Calculated properties

With r²SCAN, we obtain for tetragonal YInAs2O8 (I-4m2, No. 119) a bulk-to-shear modulus ratio of 2.38, a longitudinal sound velocity of 6.48 km s⁻¹, a shear wave velocity of 3.36 km s⁻¹, an average sound speed v_avg of 3.76 km s⁻¹, a θ_D of 481 K and a minimum phonon thermal conductivity of 1.4 W/(m·K).

With r2SCAN+rVV10, we obtain for triclinic CrH16C8O2Br2 (P-1, No. 2) a bulk-to-shear modulus ratio of 1.79, a longitudinal sound velocity of 3.61 km s⁻¹, a shear wave velocity of 2.05 km s⁻¹, an average sound speed v_avg of 2.28 km s⁻¹, a θ_D of 324 K and a minimum phonon thermal conductivity of 0.98 W/(m·K).

Calculations on hexagonal GaZr2 (P-62m, No. 189) with r²SCAN (remark: metallic, and in good metals electrons carry most of the heat) yield a bulk-to-shear modulus ratio of 1.95, a longitudinal sound velocity of 5.26 km s⁻¹, a shear wave velocity of 2.91 km s⁻¹, an average sound speed v_avg of 3.24 km s⁻¹, a θ_D of 351 K and a minimum phonon thermal conductivity of 0.82 W/(m·K).

Calculations on petedunnite (ZnCaSi2O6) with r²SCAN yield a bulk-to-shear modulus ratio of 1.90, a longitudinal sound velocity of 7.21 km s⁻¹, a shear wave velocity of 4.01 km s⁻¹, an average sound speed v_avg of 4.46 km s⁻¹, a θ_D of 596 K and a minimum phonon thermal conductivity of 1.7 W/(m·K).